[PET-OMat-S (machine-learned potential)] Ba2NbS2Se2 (I4/mmm, #139): mean atomic volume = 28.0 Å³/atom
[HSE06] Ag2ZnZrTe4 (I-4): calculated Eg (direct) = 1.841 eV, directionally averaged hole effective mass (harmonic mean) = 0.524 mₑ
[r2SCAN] Sr2Pb2DyCu3O8 (P4/mmm, #123) (remark: 4f levels left out): calculated smallest direct gap = 0.66 eV, calculated band gap including spin-orbit coupling = 0.46 eV
[r²SCAN+U] Sr2NiWO6 (C2/m): site-averaged Ni spin moment (incl. induced contributions) = 2 μB